Calculations on AuPtZr [Cmcm] with r2SCAN+rVV10 yield a total magnetization per formula unit of 0.00 μ_B.

Calculations on AlCeO4Sr [I4mm] with mBJ (remark: another spin order may be lower) yield a total magnetization per formula unit of 1.00 μ_B.

With r2SCAN, we obtain for As2CaMg2 [P-3m1] a total magnetization per formula unit of 0.00 μ_B.

With r2SCAN, we obtain for C3Nb2Ti2 [R-3m] a total magnetization per formula unit of 0.00 μ_B.

Calculations on Co3GeMn2 [Cmmm] with r2SCAN yield a total magnetization per formula unit of 9.38 μ_B.

Calculations on manganese(II) hydride (MnH2) [I4/mmm] with PBEsol+SOC (remark: not the ground state) yield a total magnetization per formula unit of 0.00 μ_B.

Calculations on copper zinc tin sulphide (Cu2ZnSnS4) [I-4] with HSE06 yield a total magnetization per formula unit of 0.00 μ_B.

With PBEsol, we obtain for CsKS [Pnma] a total magnetization per formula unit of 0.00 μ_B.

Calculations on CeCu4Ga [Cmmm] with r2SCAN yield a total magnetization per formula unit of 0.00 μ_B.

Calculations on RbF2 [I4/mmm] with r2SCAN yield a total magnetization per formula unit of 0.00 μ_B.

Calculations on BF6Rb3 [P-421m] with r2SCAN yield a total magnetization per formula unit of 0.00 μ_B.

Calculations on lithium chlorate (LiClO3) [R-3] with rev-vdW-DF2 yield a total magnetization per formula unit of 0.00 μ_B.

Calculations on AlGa3Ge4Li4 [P-4m2] with PBEsol yield a total magnetization per formula unit of 0.00 μ_B.

With r2SCAN, we obtain for GeMn2 [I4/mmm] a total magnetization per formula unit of 2.76 μ_B.

Calculations on AlB6O18ScSr6 [R-3] with r2SCAN0 yield a total magnetization per formula unit of 0.00 μ_B.

Calculations on WOs8Pd [Amm2] with r2SCAN yield a total magnetization per formula unit of 0.00 μ_B.

Calculations on F12Fe3K2Ti [C2/m] with PBE+U (remark: another spin order may be lower) yield a total magnetization per formula unit of 4.00 μ_B.

With r2SCAN, we obtain for Ge2N10Sc3Ti4 [R-3m] a total magnetization per formula unit of 0.00 μ_B.

With r2SCAN+rVV10, we obtain for Mg5CdS6 [C2/m] a total magnetization per formula unit of 0.00 μ_B.

Calculations on Ca2Ge [Fm-3m] with r2SCAN yield a total magnetization per formula unit of 0.00 μ_B.

Calculations on AlNi4Pt [C2/m] with r2SCAN yield a total magnetization per formula unit of 2.31 μ_B.

With r2SCAN+rVV10, we obtain for Sr2NiO3Cl [P4/nmm] a total magnetization per formula unit of 1.00 μ_B.

With r2SCAN, we obtain for Cs2(H3PO4)(SeO4) [P21/c] a total magnetization per formula unit of 0.00 μ_B.

With PBE+U, we obtain for Al2Fe3O6 [Pnnm] a total magnetization per formula unit of 0.00 μ_B.